Computed values

chalcopyrite ZnSiAs2 (space group I-42d), holes
functional: r2SCAN + spin-orbit coupling
maximum power factor divided by relaxation time at 300 K with a Seebeck coefficient magnitude of at least 100 μV/K: 8.1 ×10¹⁰ W/(m K² s)
maximum power factor divided by relaxation time at 600 K with a Seebeck coefficient magnitude of at least 100 μV/K: 33 ×10¹⁰ W/(m K² s)

Ca4Mg4Fe3H22 (space group P-43m, no. 215), electrons
functional: r2SCAN + spin-orbit coupling
maximum power factor divided by relaxation time at 300 K with a Seebeck coefficient magnitude of at least 100 μV/K: 4.1 ×10¹⁰ W/(m K² s)

CaIr2P2 (space group P3221), electrons
functional: HSE06 + spin-orbit coupling
(S²σ/τ)_max at T = 300 K: 14 ×10¹⁰ W/(m K² s)
(S²σ/τ)_max at T = 600 K: 36 ×10¹⁰ W/(m K² s)
(S²σ/τ)_max at T = 900 K: 50 ×10¹⁰ W/(m K² s)

MgIn2SnO6 (space group R3), holes
functional: HSE06 + spin-orbit coupling
(S²σ/τ)_max at T = 300 K: 23 ×10¹⁰ W/(m K² s)
(S²σ/τ)_max at T = 600 K: 32 ×10¹⁰ W/(m K² s)
(S²σ/τ)_max at T = 900 K: 32 ×10¹⁰ W/(m K² s)

BaGa2Sb2O7 (space group R32, no. 155), electrons
functional: r2SCAN + spin-orbit coupling
(S²σ/τ)_max at T = 300 K: 14 ×10¹⁰ W/(m K² s)
(S²σ/τ)_max at T = 600 K: 27 ×10¹⁰ W/(m K² s)
(S²σ/τ)_max at T = 900 K: 35 ×10¹⁰ W/(m K² s)

SrP3 (space group C2/m, no. 12), holes
functional: r2SCAN + spin-orbit coupling
remark: The undoped crystal's own electrons and holes change the coefficient by 10 μV/K or more up to 10¹⁹ per cm³ at 300 K, up to 10²⁰ at 600 K and up to 10²⁰ at 900 K, and the second set's often at heavier doping and lower temperature too. Those values hang on the gap, and on giving electrons and holes the same relaxation time. r2SCAN can close a real gap. HSE06 gives these bands a gap of 0.31 eV
(S²σ/τ)_max at T = 300 K: 7.3 ×10¹⁰ W/(m K² s)
(S²σ/τ)_max at T = 600 K: 18 ×10¹⁰ W/(m K² s)
(S²σ/τ)_max at T = 900 K: 25 ×10¹⁰ W/(m K² s)

ordered Ga0.875Al0.125As (space group F-43m, no. 216), holes
functional: HSE06 + spin-orbit coupling
(S²σ/τ)_max at T = 300 K: 8.7 ×10¹⁰ W/(m K² s)
(S²σ/τ)_max at T = 600 K: 32 ×10¹⁰ W/(m K² s)
(S²σ/τ)_max at T = 900 K: 59 ×10¹⁰ W/(m K² s)

C12H2AgBr2N4 (space group P-1), electrons
functional: HSE06 + spin-orbit coupling
(S²σ/τ)_max at T = 300 K: 6.3 ×10¹⁰ W/(m K² s)
(S²σ/τ)_max at T = 600 K: 6.2 ×10¹⁰ W/(m K² s)
(S²σ/τ)_max at T = 900 K: 4.7 ×10¹⁰ W/(m K² s)

SrCd2Sb2 (space group P-3m1), holes
functional: HSE06 + spin-orbit coupling
maximum power factor divided by relaxation time at 300 K with a Seebeck coefficient magnitude of at least 100 μV/K: 4.6 ×10¹⁰ W/(m K² s)

MgHg4Te5 (space group I-4m2), holes
functional: r2SCAN + spin-orbit coupling
remark: The undoped crystal's own electrons and holes change the coefficient by 10 μV/K or more up to 10¹⁹ per cm³ at 300 K, up to 10¹⁹ at 600 K and up to 10²⁰ at 900 K, and the second set's often at heavier doping and lower temperature too. Those values, of which some even have their sign reversed, hang on the gap, and on giving electrons and holes the same relaxation time. r2SCAN can close a real gap. HSE06 gives these bands a gap of 0.22 eV
(S²σ/τ)_max at T = 300 K: 3.9 ×10¹⁰ W/(m K² s)
(S²σ/τ)_max at T = 600 K: 11 ×10¹⁰ W/(m K² s)
(S²σ/τ)_max at T = 900 K: 21 ×10¹⁰ W/(m K² s)

zirconyl fluoride (space group Pca2_1, no. 29), electrons
functional: HSE06 + spin-orbit coupling
(S²σ/τ)_max at T = 300 K: 22 ×10¹⁰ W/(m K² s)
(S²σ/τ)_max at T = 600 K: 31 ×10¹⁰ W/(m K² s)
(S²σ/τ)_max at T = 900 K: 33 ×10¹⁰ W/(m K² s)

KNdPdO3 (space group C2/m, no. 12), electrons
functional: HSE06
(S²σ/τ)_max at T = 300 K: 30 ×10¹⁰ W/(m K² s)
(S²σ/τ)_max at T = 600 K: 51 ×10¹⁰ W/(m K² s)
(S²σ/τ)_max at T = 900 K: 72 ×10¹⁰ W/(m K² s)

Hg3BeS4 (space group I-42m, no. 121), holes
functional: HSE06 + spin-orbit coupling
maximum power factor divided by relaxation time at 300 K with a Seebeck coefficient magnitude of at least 100 μV/K: 16 ×10¹⁰ W/(m K² s)

Bi2TeSe2 (space group R3m, no. 160), electrons
functional: r2SCAN + spin-orbit coupling
remark: The undoped crystal's own electrons and holes change the coefficient by 10 μV/K or more up to 10¹⁸ per cm³ at 300 K, up to 10¹⁹ at 600 K and up to 10²⁰ at 900 K, and the second set's often at heavier doping and lower temperature too. Those values hang on the gap, and on giving electrons and holes the same relaxation time. r2SCAN usually makes a gap too narrow. HSE06 gives these bands a gap of 0.05 eV
(S²σ/τ)_max at T = 300 K: 2.4 ×10¹⁰ W/(m K² s)
(S²σ/τ)_max at T = 600 K: 7.5 ×10¹⁰ W/(m K² s)
(S²σ/τ)_max at T = 900 K: 18 ×10¹⁰ W/(m K² s)

ordered Sb2Se2.625S0.375 (space group P-1, no. 2), holes
functional: r2SCAN + spin-orbit coupling
remark: The undoped crystal's own electrons and holes change the coefficient by 10 μV/K or more up to 10¹⁸ per cm³ at 900 K, and the second set's often at heavier doping and lower temperature too. Those values hang on the gap, and on giving electrons and holes the same relaxation time. r2SCAN usually makes a gap too narrow
(S²σ/τ)_max at T = 300 K: 8.6 ×10¹⁰ W/(m K² s)
(S²σ/τ)_max at T = 600 K: 11 ×10¹⁰ W/(m K² s)
(S²σ/τ)_max at T = 900 K: 12 ×10¹⁰ W/(m K² s)

double perovskite Sr2CdWO6 (space group P2_1/c, no. 14), holes
functional: r2SCAN + spin-orbit coupling
(S²σ/τ)_max at T = 300 K: 23 ×10¹⁰ W/(m K² s)
(S²σ/τ)_max at T = 600 K: 28 ×10¹⁰ W/(m K² s)
(S²σ/τ)_max at T = 900 K: 27 ×10¹⁰ W/(m K² s)

Bi2MgO4 (space group C2/m, no. 12), electrons
functional: HSE06 + spin-orbit coupling
maximum power factor divided by relaxation time at 600 K with a Seebeck coefficient magnitude of at least 100 μV/K: 11 ×10¹⁰ W/(m K² s)
maximum power factor divided by relaxation time at 900 K with a Seebeck coefficient magnitude of at least 100 μV/K: 22 ×10¹⁰ W/(m K² s)

ordered Mg0.5Zn0.5S (space group Pmn2_1, no. 31), electrons
functional: r2SCAN + spin-orbit coupling
(S²σ/τ)_max at T = 300 K: 2.0 ×10¹⁰ W/(m K² s)
(S²σ/τ)_max at T = 600 K: 5.5 ×10¹⁰ W/(m K² s)
(S²σ/τ)_max at T = 900 K: 12 ×10¹⁰ W/(m K² s)

Sr5CaTe6 (space group C2/m, no. 12), holes
functional: r2SCAN + spin-orbit coupling
(S²σ/τ)_max at T = 300 K: 5.3 ×10¹⁰ W/(m K² s)
(S²σ/τ)_max at T = 600 K: 14 ×10¹⁰ W/(m K² s)
(S²σ/τ)_max at T = 900 K: 25 ×10¹⁰ W/(m K² s)

MgB9N (space group R-3m, no. 166), holes
functional: r2SCAN + spin-orbit coupling
(S²σ/τ)_max at T = 300 K: 16 ×10¹⁰ W/(m K² s)
(S²σ/τ)_max at T = 600 K: 41 ×10¹⁰ W/(m K² s)
(S²σ/τ)_max at T = 900 K: 59 ×10¹⁰ W/(m K² s)

YWB4 (space group Pbam, no. 55), electrons
functional: HSE06 + spin-orbit coupling
(S²σ/τ)_max at T = 300 K: 23 ×10¹⁰ W/(m K² s)
(S²σ/τ)_max at T = 600 K: 52 ×10¹⁰ W/(m K² s)
(S²σ/τ)_max at T = 900 K: 77 ×10¹⁰ W/(m K² s)

YScIn2O6 (space group R3, no. 146), electrons
functional: HSE06 + spin-orbit coupling
(S²σ/τ)_max at T = 300 K: 2.6 ×10¹⁰ W/(m K² s)
(S²σ/τ)_max at T = 600 K: 7.1 ×10¹⁰ W/(m K² s)
(S²σ/τ)_max at T = 900 K: 13 ×10¹⁰ W/(m K² s)

natroxalate (sodium oxalate), holes
functional: HSE06 + spin-orbit coupling
(S²σ/τ)_max at T = 300 K: 25 ×10¹⁰ W/(m K² s)

orthorhombic perovskite calcium zirconium sulfide, holes
functional: HSE06 + spin-orbit coupling
(S²σ/τ)_max at T = 300 K: 8.9 ×10¹⁰ W/(m K² s)
(S²σ/τ)_max at T = 600 K: 23 ×10¹⁰ W/(m K² s)
(S²σ/τ)_max at T = 900 K: 36 ×10¹⁰ W/(m K² s)

Ca4MgSe5 (space group R-3m, no. 166), holes
functional: HSE06 + spin-orbit coupling
(S²σ/τ)_max at T = 300 K: 4.7 ×10¹⁰ W/(m K² s)
(S²σ/τ)_max at T = 600 K: 10 ×10¹⁰ W/(m K² s)
(S²σ/τ)_max at T = 900 K: 17 ×10¹⁰ W/(m K² s)

Ca2LaAgSe4 (space group P2/m, no. 10), holes
functional: HSE06 + spin-orbit coupling
(S²σ/τ)_max at T = 300 K: 22 ×10¹⁰ W/(m K² s)
(S²σ/τ)_max at T = 600 K: 43 ×10¹⁰ W/(m K² s)
(S²σ/τ)_max at T = 900 K: 52 ×10¹⁰ W/(m K² s)

TbTaO4 (space group P2/c), electrons
functional: r2SCAN + spin-orbit coupling
(S²σ/τ)_max at T = 300 K: 10 ×10¹⁰ W/(m K² s)
(S²σ/τ)_max at T = 600 K: 21 ×10¹⁰ W/(m K² s)
(S²σ/τ)_max at T = 900 K: 27 ×10¹⁰ W/(m K² s)

Ag2MgGeSe4 (space group I-4, no. 82), holes
functional: HSE06 + spin-orbit coupling
maximum power factor divided by relaxation time at 300 K with a Seebeck coefficient magnitude of at least 100 μV/K: 9.8 ×10¹⁰ W/(m K² s)

Ca3WO6 (space group R-3), holes
functional: HSE06 + spin-orbit coupling
remark: The holes are so heavy that they may hop rather than move in bands, which the calculation assumes
(S²σ/τ)_max at T = 300 K: 16 ×10¹⁰ W/(m K² s)
(S²σ/τ)_max at T = 600 K: 21 ×10¹⁰ W/(m K² s)
(S²σ/τ)_max at T = 900 K: 21 ×10¹⁰ W/(m K² s)

ordered Mg0.25Cd0.5Zn0.25O (space group Imma, no. 74), electrons
functional: r2SCAN + spin-orbit coupling
remark: The undoped crystal's own electrons and holes change the coefficient by 10 μV/K or more up to 10¹⁸ per cm³ at 900 K, and the second set's often at heavier doping and lower temperature too. Those values hang on the gap, and on giving electrons and holes the same relaxation time. r2SCAN usually makes a gap too narrow. HSE06 gives these bands a gap of 1.92 eV
(S²σ/τ)_max at T = 300 K: 1.9 ×10¹⁰ W/(m K² s)
(S²σ/τ)_max at T = 600 K: 5.1 ×10¹⁰ W/(m K² s)
(S²σ/τ)_max at T = 900 K: 9.3 ×10¹⁰ W/(m K² s)

ordered HgGe0.5Si0.5As2 (space group I-4, no. 82), electrons
functional: r2SCAN + spin-orbit coupling
remark: The undoped crystal's own electrons and holes change the coefficient by 10 μV/K or more up to 10¹⁸ per cm³ at 300 K, up to 10¹⁸ at 600 K and up to 10¹⁹ at 900 K, and the second set's often at heavier doping and lower temperature too. Those values hang on the gap, and on giving electrons and holes the same relaxation time. r2SCAN usually makes a gap too narrow
(S²σ/τ)_max at T = 300 K: 2.5 ×10¹⁰ W/(m K² s)
(S²σ/τ)_max at T = 600 K: 9.9 ×10¹⁰ W/(m K² s)
(S²σ/τ)_max at T = 900 K: 22 ×10¹⁰ W/(m K² s)

Mg2Ge3O8 (space group C2/m, no. 12), electrons
functional: r2SCAN + spin-orbit coupling
(S²σ/τ)_max at T = 300 K: 2.5 ×10¹⁰ W/(m K² s)
(S²σ/τ)_max at T = 600 K: 6.8 ×10¹⁰ W/(m K² s)
(S²σ/τ)_max at T = 900 K: 12 ×10¹⁰ W/(m K² s)